DFT results

TPSS gives MnCoS2 (R-3m) (remark: other calculations of this phase find no net moment) a net magnetic moment of 5.60 μB per formula unit.
r2SCAN+rVV10 predicts that KCuPuBr5 (C2/c) has a magnetic moment of 5.00 μB per formula unit.
r2SCAN predicts that FeNiAu (No. 44) has a magnetic moment of 3.91 μB per formula unit.
r2SCAN gives Ni3InSn (No. 166) a total magnetic moment of 0.00 μB/formula unit.
r2SCAN gives Li3CuCl4 (Pmn21) a magnetic moment of 0.00 μB per formula unit.
r2SCAN gives β′-AgZn a magnetic moment of 0.00 μB per formula unit.
PBEsol gives Ti5CN4 (No. 187) a net magnetic moment of 0.42 μB per formula unit.
r2SCAN gives MnI2 (No. 164) a magnetic moment of 0.00 μB/formula unit.
r2SCAN+rVV10 gives KBiTe2 (No. 166) a net moment per formula unit of 0.00 μB.
r2SCAN+rVV10 gives CsSnI3 (No. 12) a net moment of 0.00 μB/formula unit.
r2SCAN+rVV10 gives Pd3Sn2Se2 (No. 166) a net magnetic moment of 0.00 μB per formula unit.
r2SCANh predicts that Ba2Fe2OS2F2 (No. 139) has a magnetic moment of 0.00 μB per formula unit.